Simulation summary

Q: What does r²SCAN with the coupling to phonons give for MgZn2-type Mg2Ba?
A: The Sommerfeld coefficient γ in r2SCAN, with any correction for spin-orbit coupling is 7.20 mJ/(mol K²).

Task: estimate the r²SCAN+rVV10 result for SnPb3Te4 [P4/mmm].
Answer: bulk modulus 45 GPa

Q: What does r2SCAN meta-GGA give for Sn2V3Ta3 [R32]?
A: The states at the Fermi level per eV per atom of its element (Ta 5d) is 0.90, the states at the Fermi level per eV per atom of its element (V 3d) is 1.42, the states at the Fermi level per eV per atom of its element (Sn 5s) is 0.012 and the states at the Fermi level per eV per atom of its element (Sn 5p) is 0.15.

Q: What does r2SCAN meta-GGA give for Al8Fe4Lu [I4/mmm]?
A: The field gradient Vzz (Lu) is 7.64 ×10²¹ V/m², the field gradient's asymmetry (Lu) is 0.00, the quadrupole coupling size (Lu) is 644 MHz, the highest NQR line (Lu) is 138 MHz, the field gradient Vzz (Fe) is -2.29 ×10²¹ V/m² and the field gradient's asymmetry (Fe) is 0.11.

Q: What does r2SCAN meta-GGA give for W2N3 [Cm]?
A: The elastic constant (C46) is -4.0 GPa.

Q: What does PBEsol+DMFT at 600 K with a fixed double counting, paramagnetic give for Co2Sn13 [P-1]?
A: The paramagnet's gap by DMFT is 0.0 eV, the mass enhancement by DMFT is 1.09, the electronic heat capacity coefficient γ by DMFT, per formula unit is 14.8 mJ/(mol K²), the largest instantaneous local moment along one axis by DMFT is 1.34 μB and the paramagnet's largest lasting local moment along one axis by DMFT is 0.07 μB.

Task: estimate the r2SCAN meta-GGA result for B substituting for N in Ti3Zn3N [Fd-3m] (1 in 4).
Answer: substitution energy 3.12 eV

Task: estimate the r²SCAN+U result for HfCoSr4O8 [Cmmm].
Answer: gap slope with pressure 2.8 meV/GPa, theoretical gap slope with log volume -0.37 eV, theoretical least direct gap slope with log volume -0.37 eV, log moment slope with log volume 1.36 and hydrostatic bulk modulus 135 GPa

Task: estimate the r2SCAN meta-GGA result for BiScRuO6 [P-31c].
Answer: net magnetic moment 0.24 μB per atom

Task: estimate the r2SCAN meta-GGA result for Mo2IrPt [Pmmm].
Answer: mean interband ε2 from 800 to 2500 nm 50

Q: What does PBEsol+DMFT at 600 K with a fixed double counting give for V3Ga2N [P4132] (double counting: fixed, bands: pbesol, kelvin: 600)?
A: The magnetic ions' share of the states at the poorer edge of the gap by DMFT, taken as 0 if there is no gap or a wide band sets it is 0.00 %.

Q: What does r2SCAN meta-GGA give for Sr5O4 [P4/nmm] (remark: the magnetic order is undecided)?
A: The net magnetic moment is 0.02 μB per atom.

Q: What does HSE06+D3(BJ) give for C20H28I2O4 [P21/c]?
A: The formation energy is -0.24 eV per atom.

Task: estimate the r2SCAN meta-GGA result for LaRh2AsP [P4/nmm].
Answer: interband ε2 (3 eV) 12 and interband ε2 (5 eV) 9.2

Task: estimate the r2SCAN meta-GGA result for AuRh2Mg8 [C2/m].
Answer: interband ε2 (3 eV) 9.6 and interband ε2 (5 eV) 4.0

Task: estimate the TASK result for B substituting for C (site 3 of 3) in Si3C [R3] (1 in 12) (remark: doubtful).
Answer: net spin moment of the cell 0.500 μB and largest spin moment on one atom 0.017 μB